CsSnI<sub>2</sub>Cl (space group Pmc2<sub>1</sub>) by r2SCAN+rVV10 -> mean effective mass m* of the heavier charge carrier 0.17 m₀
As2Te3 (space group P21/c) by r²SCAN -> mean effective mass m* of the heavier charge carrier 0.71 m₀
ordered In<sub>0.25</sub>Al<sub>0.75</sub>Sb (space group I-42m) by r2SCAN+rVV10 -> mean effective mass m* of the heavier charge carrier 0.38 m₀
CdZr(BO<sub>3</sub>)<sub>2</sub> (space group R-3) by r²SCAN -> mean effective mass m* of the heavier charge carrier 1.32 m₀, mean effective mass ratio max(m<sub>e</sub>*, m<sub>h</sub>*)/min(m<sub>e</sub>*, m<sub>h</sub>*) 1.52
Sb2O3 (space group Fd-3m) by r²SCAN -> mean effective mass m* of the heavier charge carrier 4.38 m₀, mean effective mass ratio max(m<sub>e</sub>*, m<sub>h</sub>*)/min(m<sub>e</sub>*, m<sub>h</sub>*) 6.39